| Crystal | Space group | Case | Method | Isochoric heat capacity [MJ/(m³ K)] |
|---|---|---|---|---|
| Sr₂(SO₃)(SO₄) | Cm, no. 8 | T/K = 300 | r2SCAN | 1.93 |